Simulation summary

| Formula | Symmetry | Theory | Remark | Net magnetic moment [μB per formula unit] |
|---|---|---|---|---|
| Co3P | P4/nmm | r²SCAN | the magnetic order is undecided | 2.09 |
| chromium bismuth telluride (CrBi$_4$Te$_7$) | C2/m | LDA | another spin order may be lower | 3.98 |
| GeSb2O6 | P312 | r²SCAN | - | 0.00 |
| L10 NiPt | P4/mmm | GGA-PBEsol | - | 0.96 |
| Ge$_2$TeI$_2$ | R$\bar{3}$m | r²SCAN+D4 | - | 0.00 |
| intermetallic MnFe$_2$Pt | I4/mmm | r²SCAN | not the ground state | 9.59 |
| barium gadolinium niobate double perovskite | I4/m | LDA | - | 7.0 |
| MgNiRuGe | F-43m | r²SCAN | - | 0.00 |